Computed values

CdI2-type HfS2, hole-type charge carriers | HSE06+SOC | Seebeck coefficient at 600 K (doping 1e+18 per cm³) 652 μV/K | Seebeck coefficient at 600 K (doping 1e+19 per cm³) 453 μV/K | Seebeck coefficient at 600 K (doping 1e+20 per cm³) 258 μV/K | Seebeck coefficient at 600 K (doping 1e+21 per cm³) 93 μV/K